Simulation summary

r2SCAN+rVV10 gives Bi$_3$Te$_2$Cl$_{10}$ (space group P-1, #2) an energy above hull of 13 meV/atom, a cohesive energy of 2.76 eV/atom, a density of 4.74 g/cm³ and a formation energy with spin-orbit coupling of -0.960 eV/atom.
r2SCAN+U predicts that Na$_2$BaWF$_8$ (space group P-1, #2) has an energy above hull of 69 meV/atom and a density of 4.52 g/cm³.
r²SCAN gives RuOsP$_4$ (space group P2/m, #10) an energy above hull of 0.0 meV/atom, a cohesive energy of 5.31 eV/atom, a density of 7.82 g/cm³ and a formation energy with spin-orbit coupling of -0.640 eV/atom.
r2SCAN+rVV10 gives BaAg$_2$GeSeS$_3$ (space group P1, #1) an energy above hull of 2 meV/atom, a cohesive energy of 3.98 eV/atom and a density of 5.18 g/cm³.
r2SCAN+rVV10 gives Am(SO4)2·4H2O (space group Fddd) an energy above hull of 10 meV/atom, a cohesive energy of 4.17 eV/atom, a density of 3.81 g/cm³ and a formation energy with spin-orbit coupling of -1.502 eV/atom.
r2SCAN+U gives Pb5MnSb2O11 (space group Cmcm) an energy above hull of 0.0 meV/atom, a density of 8.67 g/cm³ and a formation energy with spin-orbit coupling of -1.496 eV/atom.
r2SCAN+rVV10 gives ZrH$_2$I$_6$ (space group C2/c, #15) an energy above hull of 19 meV/atom, a cohesive energy of 2.72 eV/atom, a density of 4.48 g/cm³ and a formation energy with spin-orbit coupling of -0.558 eV/atom.
r2SCAN+rVV10 predicts that C7H6BNO3 (space group P21/c) has an energy above hull of 315 meV/atom, a cohesive energy of 5.28 eV/atom and a density of 1.61 g/cm³.